| Compound | Space group | System | Method | Remark | Result |
|---|---|---|---|---|---|
| Sr3Sc2IrO9 | P-3m1 | - | r2SCAN shifted to the HSE06 gap | - | calculated absorption threshold measured from the band-gap energy 0.31 eV; absorption threshold for vertical transitions at α = 10 μm⁻¹ 2.05 eV; direct absorption coefficient at 589 nm 32 per μm; ideal solar cell efficiency for a 0.5 μm thick absorber with direct absorption only 21.4 % |
| pyrite-type SnO2 | Pa-3 | interstitial O | r2SCAN with HSE06 band edges | - | unpaired electron count at charge +2 2; unpaired electron count at charge +1 1; unpaired electron count at charge 0 0.00 |
| CaIn2As2 | R-3m | - | r2SCAN+rVV10 | without LO-TO splitting | highest phonon wavenumber at q = 0 (without LO–TO splitting) 216 1/cm |
| Ca2MgPd2 | Immm | - | r2SCAN | - | unscreened plasma frequency 5.1 eV; square root of the mean-square Fermi velocity 0.74 ×10⁶ m/s; D(E_F) including both spins 0.41 per eV per atom; λ_e-ph 0.17; transport EPC parameter 0.17; phonon energy at which the cumulative transport electron-phonon coupling reaches half its total 14 meV |
| TiIrAl5 | P4/mmm | - | SCAN | - | volume 16.0 Å3/atom |
| HfPd6Ga | P4/mmm | - | PBEsol+DMFT at 600 K with a fixed double counting, paramagnetic | - | DMFT spectral gap in the paramagnetic state 0.0 eV; m*/m_band (DMFT) 1.02; electronic specific heat coefficient γ per formula unit from dynamical mean-field theory 3.1 mJ/(mol K²); maximum instantaneous local moment along a single axis (DMFT) 0.70 μB; largest screened local moment along one axis from paramagnetic DMFT 0.01 μB |
| ZrNiAuIn | F-43m | - | r2SCAN | - | bare conduction-electron plasma energy E_p 4.76 eV; lowest plasmon excitation energy 13.29 eV; α_s (opaque sample) 47 %; fraction of daylight transmitted by a 10-nm-thick film 27 %; average imaginary part of the interband relative permittivity (800–2500 nm) 25 |
| ScZr3Ru4 | R-3m | - | r2SCAN | - | enthalpy of formation -0.74 eV atom⁻¹ |